First-principles data

With r2SCAN, we obtain for ordered BaMg₁.₅Zn₀.₅Sn₂ [P4̄m2, no. 115] a colour CIELAB (L*) of 77, a colour CIELAB (a*) of -3, a colour CIELAB (b*) of -5 and a colour CIELAB (C*) of 6.
Calculations on NiCoFe₂N [P4/mmm, no. 123] with r2SCAN yield a colour CIELAB (L*) of 74, a colour CIELAB (a*) of 2, a colour CIELAB (b*) of 4 and a colour CIELAB (C*) of 5.
Calculations on Pt₃Ta [Pmmn, no. 59] with r2SCAN yield a colour CIELAB (L*) of 77, a colour CIELAB (a*) of 0.00, a colour CIELAB (b*) of -2 and a colour CIELAB (C*) of 2.
With r2SCAN, we obtain for AlNi₉Fe₂ [P4/mmm, no. 123] a colour CIELAB (L*) of 86, a colour CIELAB (a*) of -1, a colour CIELAB (b*) of 4 and a colour CIELAB (C*) of 4.